First-principles data

## tetragonal SnCd2SiP4 (I-4, No. 82)
HSE06 results
largest eigenvalue of the κl tensor at 300 K (HSE06 + BTE): 13.56 W/mK

## BiCuPdSe3 (P212121)
HSE06 results
largest eigenvalue of the κl tensor at 300 K (HSE06 + BTE): 2.18 W/mK
increase in lattice thermal conductivity on isotopic purification at 300 K (HSE06): 0.92 %

## cubic intermetallic LiTaIrAl (F-43m, No. 216), temperature: 300
HSE06 results
largest eigenvalue of the κl tensor at 300 K (HSE06 + BTE): 41.25 W/mK
average lattice thermal conductivity without isotope scattering at 300 K from the Boltzmann transport equation using HSE06: 41.58 W/mK
four-phonon contribution to the total scattering rate of heat-carrying phonons at 300 K (HSE06): 5 %
mean free path above which phonons carry half of the heat at 300 K (Boltzmann transport, HSE06): 161.0 nm
κph(300 K) along a from HSE06 Boltzmann transport calculations: 41.25 W/mK
lattice contribution to the thermal conductivity along b at 300 K (Boltzmann transport, HSE06 hybrid functional): 41.25 W/mK

## orthorhombic manganese palladium platinum oxide MnPdPt2O6 (Cmmm, No. 65), temperature: 300
HSE06 results
remark: without scattering by spins
largest eigenvalue of the κl tensor at 300 K (HSE06 + BTE): 44.02 W/mK
average lattice thermal conductivity without isotope scattering at 300 K from the Boltzmann transport equation using HSE06: 32.04 W/mK
κph(300 K) along a from HSE06 Boltzmann transport calculations: 29.63 W/mK
lattice contribution to the thermal conductivity along b at 300 K (Boltzmann transport, HSE06 hybrid functional): 20.54 W/mK
κL,c (300 K, BTE, HSE06): 44.02 W/mK